DFT results

r2SCAN meta-GGA gives BaMgNiGa2 [P4/mmm] a volume of the unit cell of 109.3 Å³ and a number of formula units Z of 1.
HSE06 hybrid DFT predicts that KTlSe3 [Cmc21] has a cell volume V of 624.6 Å³ and a number of atoms in the cell of 20.
r2SCAN meta-GGA predicts that NaCu2PSe2S2 [Fmm2] has a cell volume V of 653.9 Å³ and a number of atoms in the cell of 32.
DFT (PBEsol) predicts that B2 AuCd [Pm-3m] has a unit cell volume of 36.50 Å³ and a number of atoms in the cell of 2.
SevenNet-l3i5 (machine-learned potential) gives K2AuI [Fm-3m] a volume of the unit cell of 610.9 Å³ and a number of formula units Z of 4.
r2SCAN meta-GGA gives CaSm3C [R3m] a unit cell volume (hexagonal axes) of 454.5 Å³ and a number of formula units Z of 3.
optB86b-vdW predicts that La3Ni [Pnma] has a unit cell volume (Z = 4) of 465.4 Å³.
r2SCAN+U+rVV10 gives Co(CO3)F [C2/c] a volume of the unit cell of 249.4 Å³, a number of formula units Z of 4 and a volume per atom of 10.39 Å³.
r2SCAN meta-GGA predicts that YNiAl4 [Cmcm] has a volume of the unit cell (Z = 4) of 409.2 Å³.
DFT (PBEsol) gives CuNbO3 [P21/c] a volume of the conventional unit cell (Z = 4) of 217.8 Å³ and a volume per atom of 10.89 Å³.
DFT (PBEsol) gives ZrSn3O8 [Pmmm] a unit-cell volume of 148.5 Å³, a number of atoms in the cell of 12 and a volume per atom of 12.38 Å³.
r2SCAN meta-GGA gives Mg2Cu3Zn [P63/mmc] a cell volume (12 atoms) of 172.7 Å³.
r2SCAN meta-GGA gives lanthanum orthotellurate [P1] a cell volume (Z = 7) of 963.9 Å³.
SevenNet-l3i5+D3(BJ) (machine-learned potential) predicts that LiSrAs [P63/mmc] has a volume of the conventional unit cell (6 atoms) of 137.0 Å³.
r2SCAN+D3(BJ) gives Pt5PdSe12 [C2/m] a cell volume V of 781.1 Å³ and a number of formula units Z of 2.
PBE+U gives SrCr2Ta2O9 [Aea2] a unit cell volume of 752.1 Å³ and a number of formula units Z of 4.
EAM (force field) gives Ni3Fe [I4/mmm] a unit cell volume of 83.97 Å³, a number of formula units Z of 2 and a volume per atom of 10.50 Å³.
DFT (PBEsol) gives Sr2Hf2SiCl5 [Immm] a volume of the unit cell of 470.4 Å³ and a number of formula units Z of 2.
r2SCAN+rVV10 gives NbAsO4 [P-1] a unit cell volume of 162.6 Å³, a number of formula units Z of 2 and a volume per atom of 13.55 Å³.
r2SCAN+U gives K3Mn2O8 [R-3m] a volume of the conventional unit cell (hexagonal axes) of 600.6 Å³, a number of atoms in the cell of 39 and a volume per atom of 15.40 Å³.
DFT (PBEsol) gives Ga2S2Te [I41md] a unit cell volume (Z = 4) of 508.8 Å³ and a volume per atom of 25.44 Å³.
DFT (PBEsol) predicts that TiWSi4 [F222] has a unit cell volume (Z = 4) of 324.7 Å³.
CHGNet 0.3.0 (machine-learned potential) gives iron(II) sulfide [R-3m] a unit cell volume (hexagonal axes) of 80.76 Å³ and a number of formula units Z of 3.
r2SCAN meta-GGA gives ZrAg [P4/mmm] a volume of the unit cell (Z = 1) of 39.21 Å³.
r2SCAN meta-GGA predicts that BaLa22ThOTe47 [P1] has a volume of the conventional unit cell (72 atoms) of 2363 Å³ and a volume per atom of 32.82 Å³.
PBE+D3(BJ) predicts that CdSnO2 [Pm] has a unit cell volume (Z = 3) of 205.1 Å³.
DFT (PBEsol) predicts that LuKO2 [R-3m] has a unit cell volume (hexagonal axes, Z = 3) of 210.8 Å³.
r2SCAN meta-GGA gives NiZnP [Pnma] a unit-cell volume of 155.4 Å³ and a number of atoms in the cell of 12.
r2SCAN+D3(BJ) gives In5Al2As4Sb3 [R3m] a volume of the conventional unit cell (hexagonal axes) of 1226 Å³ and a number of formula units Z of 3.
DFT (PBE) predicts that β-Sn3N4 [P63/m] (remark: doubtful) has a cell volume V (Z = 2) of 241.2 Å³ and a volume per atom of 17.23 Å³.
PET-MAD-S 1.6 (machine-learned potential) gives MgCd3S4 [P-4m2] a unit-cell volume (8 atoms) of 197.3 Å³.
r2SCAN meta-GGA predicts that Pd2GaVO4 [R-3m] has a cell volume (hexagonal axes, 24 atoms) of 271.4 Å³.